1. Sr9MgSi10P20 (space group I-4): r²SCAN+rVV10 total magnetic moment per formula unit 0.00 Bohr magnetons